Calculated properties

vanadium oxide V2O5 (space group Ima2) by r2SCAN+rVV10 -> total magnetic moment per formula unit 0.00 μB